First-principles data

When Yb2W2C3 (space group C2/m) is calculated with r²SCAN, the normalized first moment of the occupied C 2p projected density of states about E_F is -3.80 eV.
We ran r2SCAN+rVV10 on K3CaCe2S6 (space group C2/m) and found that its normalized first moment of the occupied S 3p projected density of states about E_F is -2.33 eV.
When La3CTe (space group Pnma) is calculated with r2SCAN+rVV10, the normalized first moment of the occupied Te 5s projected density of states about E_F is -12.07 eV, the occupation n_5p per Te atom is 4.4 and the normalized first moment of the occupied Te 5p projected density of states about E_F is -3.90 eV.
We ran r²SCAN on TlMo3Se3 (space group P6_3/m, hexagonal) and found that its normalized first moment of the occupied Se 4p projected density of states about E_F is -3.97 eV.
We ran r2SCAN+rVV10 on BaPb2As2 (space group R-3m, rhombohedral) and found that its normalized first moment of the occupied As 4s projected density of states about E_F is -10.51 eV, its occupation n_4p per As atom is 4.1 and its normalized first moment of the occupied As 4p projected density of states about E_F is -2.38 eV.
When Ca4LaTe5 (space group I4/mmm) is calculated with r2SCAN+rVV10, the normalized first moment of the occupied Te 5p projected density of states about E_F is -3.66 eV.
When In12Bi3Sb (space group P4/mmm) is calculated with r2SCAN+rVV10, the normalized first moment of the occupied Bi 6p projected density of states about E_F is -2.82 eV, the occupation n_5s per Sb atom is 1.7, the normalized first moment of the occupied Sb 5s projected density of states about E_F is -8.65 eV, the occupation n_5p per Sb atom is 3.2 and the normalized first moment of the occupied Sb 5p projected density of states about E_F is -2.78 eV.
When TlCoBr4 (space group P-1) is calculated with r2SCAN+U+rVV10, the normalized first moment of the occupied Br 4p projected density of states about E_F is -2.38 eV.